Calculated properties

crystal & symmetry & system & method & remark & result \\
\hline
Sr₂Ti₃O₈ & C2/m & H at an interstitial site, under the most favorable growth conditions for the defect & r2SCAN with HSE06 band edges & - & E_f(q = +1, EF = E_VBM) -2.25 eV; E_f(q = -1, EF = E_VBM) 5.54 eV \\
SnGeO4 & Cmmm & Cl on O's site, site 4i at 0 0.32 0, in the growth that favours it most & r2SCAN with HSE06 band edges & further charges may be stable & E_f(q = 0, EF = E_VBM) 2.95 eV \\